Simulation summary

| Formula | Space group | Theory | Result |
|---|---|---|---|
| Mg2Sc2S2Se3 | P-3m1 | r2SCAN+D3(BJ) | cell volume (9 atoms) 218.5 Å³; volume per atom 24.28 Å³ |
| MnFe2Co3 | P-3m1, #164 | r2SCAN | cell volume (6 atoms) 69.00 Å³ |
| Ti3MoAl2 | P-3m1, #164 | r2SCAN | cell volume 95.64 Å³; number of atoms in the cell 6 |
| MnTiSb2 | P-3m1, #164 | PBE | cell volume (4 atoms) 84.99 Å³; volume per atom 21.25 Å³ |
| NbCoSi | F-43m, #216 | SevenNet-l3i5 (machine-learned potential) | cell volume (12 atoms) 181.8 Å³ |
| Ba4RhAsBr2 | P2/m, #10 | r2SCAN+rVV10 | cell volume (Z = 1) 289.3 Å³ |
| B2 nickel monoaluminide | Pm-3m, #221 | r2SCAN | cell volume (Z = 1) 23.60 Å³; volume per atom 11.80 Å³ |
| K3DySb2O6 | P-3m1, #164 | r2SCAN | cell volume (Z = 1) 224.5 Å³ |
| vanadium ditelluride | P-3m1, #164 | rVV10 | cell volume 79.77 Å³; number of atoms in the cell 3 |
| LiUN2 | I41/amd, #141 | r2SCAN | cell volume 213.9 Å³; number of atoms in the cell 16 |
| Cs2BaCdAs2 | Pccm | SevenNet-0 (machine-learned potential) | cell volume 481.1 Å³; number of formula units Z 2; volume per atom 40.09 Å³ |
| face-centered cubic platinum | - | GFN1-xTB (tight binding) | cell volume 69.13 Å³; number of atoms in the cell 4 |
| CuIn3P2Se2 | P-4m2 | r2SCAN | cell volume 201.3 Å³; number of formula units Z 1; volume per atom 25.17 Å³ |
| BaCaMg4Bi4 | Cmme, #67 | r2SCAN | cell volume 1246 Å³; number of formula units Z 4 |
| ordered NaGaAs0.75P0.25 | P1, #1 | r2SCAN | cell volume 272.3 Å³; number of atoms in the cell 12 |
| La4YAl3O12 | P-1, #2 | PBEsol | cell volume 237.3 Å³; number of formula units Z 1; volume per atom 11.87 Å³ |
| silicon tetrabromide | I-43m, #217 | CHGNet 0.3.0+D3(BJ) (machine-learned potential) | cell volume 365.2 Å³; number of atoms in the cell 10 |
| Ca2GeI6 | R-3m, #166 | r2SCAN+D3(BJ) | cell volume (hexagonal axes, Z = 3) 1051 Å³ |
| ordered Mg0.75Hg0.25O | P-6m2, #187 | AM05 | cell volume (8 atoms) 104.6 Å³ |
| A15 Zr3Hg | - | r2SCAN+rVV10 | cell volume 172.1 Å³; number of formula units Z 2; volume per atom 21.51 Å³ |
| Mg4Ag3Ga | P4/mmm | HSE06 | cell volume 148.5 Å³; number of atoms in the cell 8 |
| Si4H8N2S2 | C2/c, #15 | rVV10 | cell volume 882.2 Å³; number of atoms in the cell 64 |
| Fr2NaYbF6 | Fm-3m, #225 | r2SCAN | cell volume (40 atoms) 753.2 Å³; volume per atom 18.83 Å³ |
| Zr7Pd16Ga8Pb | Fm-3m, #225 | r2SCAN | cell volume (128 atoms) 2138 Å³; volume per atom 16.70 Å³ |